We ran PBEsol+DMFT at 600 K with a fixed double counting on B20 manganese monosilicide and found that its magnetic ions' share of the states at the poorer edge of the gap by DMFT, taken as 0 if there is no gap or a wide band sets it is 0.00 % and its mean lasting moment of the Mn atoms by DMFT is 0.81 μB.
When Fe8Ge2Si9 (space group P4/mmm) (double counting: fixed, bands: r2scan, kelvin: 600) is calculated with r2SCAN+DMFT at 600 K with a fixed double counting, the magnetic ions' share of the states at the poorer edge of the gap by DMFT, taken as 0 if there is no gap or a wide band sets it is 0.00 %.
We ran PBEsol+DMFT at 600 K with a fixed double counting on RuOs₂O₆ (space group P4₂/mnm, tetragonal) (double counting: fixed, bands: pbesol, kelvin: 600) and found that its magnetic ions' share of the states at the poorer edge of the gap by DMFT, taken as 0 if there is no gap or a wide band sets it is 0.00 %.
We ran PBEsol+DMFT at 600 K with a fixed double counting on NiCrTiS4 (space group Cm) (double counting: fixed, bands: pbesol, kelvin: 600) and found that its magnetic ions' share of the states at the poorer edge of the gap by DMFT, taken as 0 if there is no gap or a wide band sets it is 0.00 %.
When Lu₂Co₃Al (space group R3̄m, rhombohedral) is calculated with PBEsol+DMFT at 600 K with a fixed double counting, the magnetic ions' share of the states at the poorer edge of the gap by DMFT, taken as 0 if there is no gap or a wide band sets it is 0.00 %.
When Ni₄Ir (space group I4/m, tetragonal) is calculated with PBEsol+DMFT at 600 K with a fixed double counting, the magnetic ions' share of the states at the poorer edge of the gap by DMFT, taken as 0 if there is no gap or a wide band sets it is 0.00 %.
When Co₂Ni₆Cu₂H₅ (space group P3̄m1, trigonal) (double counting: fixed, bands: r2scan, kelvin: 600) is calculated with r2SCAN+DMFT at 600 K with a fixed double counting, the magnetic ions' share of the states at the poorer edge of the gap by DMFT, taken as 0 if there is no gap or a wide band sets it is 0.00 %.
We ran PBEsol+DMFT at 600 K with J = 0.77 eV on cubic perovskite SrCrO3 (space group Pm-3m) (j: 0.77, double counting: following, bands: pbesol, kelvin: 600) and found that its magnetic ions' share of the states at the poorer edge of the gap by DMFT, taken as 0 if there is no gap or a wide band sets it is 0.00 %.
When KCrF3 (space group C2/m) is calculated with PBEsol+DMFT at 600 K, the magnetic ions' share of the states at the poorer edge of the gap by DMFT, taken as 0 if there is no gap or a wide band sets it is 92 %.
We ran PBEsol+DMFT at 600 K with a fixed double counting on ThFe₄Al₈ (space group I4/mmm, tetragonal) (double counting: fixed, kelvin: 600) and found that its magnetic ions' share of the states at the poorer edge of the gap by DMFT, taken as 0 if there is no gap or a wide band sets it is 0.00 %.
When Fe₄CoAl₅ (space group P4/m, tetragonal) (double counting: fixed, bands: r2scan, kelvin: 600) is calculated with r2SCAN+DMFT at 600 K with a fixed double counting, the magnetic ions' share of the states at the poorer edge of the gap by DMFT, taken as 0 if there is no gap or a wide band sets it is 0.00 %.
We ran PBEsol+DMFT at 600 K with a fixed double counting on TiNbFe₂Ru₂Sn₂ (space group P4̄m2, tetragonal) (double counting: fixed, bands: pbesol, kelvin: 600) and found that its magnetic ions' share of the states at the poorer edge of the gap by DMFT, taken as 0 if there is no gap or a wide band sets it is 0.00 %.
We ran r2SCAN+DMFT at 600 K with U = 5.1 eV on pyrochlore yttrium ruthenate (u: 5.1, double counting: following, bands: r2scan, kelvin: 600) and found that its magnetic ions' share of the states at the poorer edge of the gap by DMFT, taken as 0 if there is no gap or a wide band sets it is 0.00 %.
When Ba2MoTcO6 (space group Fm-3m) (j: 0.62, double counting: following, bands: r2scan, kelvin: 600) is calculated with r2SCAN+DMFT at 600 K with J = 0.62 eV, the magnetic ions' share of the states at the poorer edge of the gap by DMFT, taken as 0 if there is no gap or a wide band sets it is 0.00 %.
We ran r2SCAN+DMFT at 600 K with a fixed double counting on Ca3LaFe4Si4 (space group P4mm) (double counting: fixed, bands: r2scan, kelvin: 600) and found that its magnetic ions' share of the states at the poorer edge of the gap by DMFT, taken as 0 if there is no gap or a wide band sets it is 0.00 %.
We ran PBEsol+DMFT at 600 K with a fixed double counting on Mn₃Ge₇ (space group Im3̄m, cubic) (double counting: fixed, bands: pbesol, kelvin: 600) and found that its magnetic ions' share of the states at the poorer edge of the gap by DMFT, taken as 0 if there is no gap or a wide band sets it is 0.00 %.
When Ti₅MoN₆ (space group P6₃/mmc, hexagonal) (double counting: following, bands: r2scan, kelvin: 600) is calculated with r2SCAN+DMFT at 600 K, the magnetic ions' share of the states at the poorer edge of the gap by DMFT, taken as 0 if there is no gap or a wide band sets it is 0.00 %.
When ZnRuO₄ (space group P2/c, monoclinic) (double counting: following, bands: pbesol, kelvin: 600) is calculated with PBEsol+DMFT at 600 K, the magnetic ions' share of the states at the poorer edge of the gap by DMFT, taken as 0 if there is no gap or a wide band sets it is 0.00 %.
When ZrTi₄Be₅ (space group P4/mmm, tetragonal) is calculated with PBEsol+DMFT at 600 K with a fixed double counting, the magnetic ions' share of the states at the poorer edge of the gap by DMFT, taken as 0 if there is no gap or a wide band sets it is 0.00 %.
When Ni₂Pd₄In (space group Cmmm, orthorhombic) (double counting: fixed, bands: pbesol, kelvin: 600) is calculated with PBEsol+DMFT at 600 K with a fixed double counting, the magnetic ions' share of the states at the poorer edge of the gap by DMFT, taken as 0 if there is no gap or a wide band sets it is 0.00 %.
When delta-niobium nitride is calculated with PBEsol+DMFT at 600 K, the magnetic ions' share of the states at the poorer edge of the gap by DMFT, taken as 0 if there is no gap or a wide band sets it is 0.00 %.
When Ta₃Se₂ (space group I4/mmm, tetragonal) is calculated with PBEsol+DMFT at 600 K with a fixed double counting, the magnetic ions' share of the states at the poorer edge of the gap by DMFT, taken as 0 if there is no gap or a wide band sets it is 0.00 %.
We ran r2SCAN+DMFT at 300 K with a fixed double counting on Fe6SnSb (space group P-6m2) (double counting: fixed, bands: r2scan, kelvin: 300) and found that its magnetic ions' share of the states at the poorer edge of the gap by DMFT, taken as 0 if there is no gap or a wide band sets it is 0.00 %.
We ran PBEsol+DMFT at 600 K with a fixed double counting on PbInTiS4 (space group Pnma) (double counting: fixed, bands: pbesol, kelvin: 600) and found that its magnetic ions' share of the states at the poorer edge of the gap by DMFT, taken as 0 if there is no gap or a wide band sets it is 0.00 %.
We ran r2SCAN+DMFT at 600 K with U = 8.9 eV and a fixed double counting on Li₄NiCuN₂ (space group P3̄m1, trigonal) (u: 8.9, double counting: fixed, bands: r2scan, kelvin: 600) and found that its magnetic ions' share of the states at the poorer edge of the gap by DMFT, taken as 0 if there is no gap or a wide band sets it is 53 %.
When SrTiSi₄N₇ (space group P6₃mc, hexagonal) (double counting: following, bands: pbesol, kelvin: 600) is calculated with PBEsol+DMFT at 600 K, the magnetic ions' share of the states at the poorer edge of the gap by DMFT, taken as 0 if there is no gap or a wide band sets it is 85 %.
When CoTa2O7 (space group I-4m2) (double counting: following, bands: r2scan, kelvin: 600) is calculated with r2SCAN+DMFT at 600 K, the magnetic ions' share of the states at the poorer edge of the gap by DMFT, taken as 0 if there is no gap or a wide band sets it is 0.00 %.
When Ni3Pd4Cu (space group P4mm) (double counting: fixed, bands: pbesol, kelvin: 600) is calculated with PBEsol+DMFT at 600 K with a fixed double counting, the magnetic ions' share of the states at the poorer edge of the gap by DMFT, taken as 0 if there is no gap or a wide band sets it is 0.00 %.
We ran PBEsol+DMFT at 600 K on Fe₂GeO₅ (space group P2/m, monoclinic) (double counting: following, kelvin: 600) and found that its magnetic ions' share of the states at the poorer edge of the gap by DMFT, taken as 0 if there is no gap or a wide band sets it is 4 %.
When YCoNi₄ (space group F4̄3m, cubic) (double counting: fixed, bands: r2scan, kelvin: 600) is calculated with r2SCAN+DMFT at 600 K with a fixed double counting, the magnetic ions' share of the states at the poorer edge of the gap by DMFT, taken as 0 if there is no gap or a wide band sets it is 0.00 % and the mean lasting moment of the Co atoms by DMFT is 1.70 μB.
When Ti4N (space group Cmmm) is calculated with r2SCAN+DMFT at 600 K with a fixed double counting, the magnetic ions' share of the states at the poorer edge of the gap by DMFT, taken as 0 if there is no gap or a wide band sets it is 0.00 %.
We ran r2SCAN+DMFT at 600 K with a fixed double counting on Fe₆Ge₂B (space group P6̄2m, hexagonal) (double counting: fixed, kelvin: 600) and found that its magnetic ions' share of the states at the poorer edge of the gap by DMFT, taken as 0 if there is no gap or a wide band sets it is 0.00 %.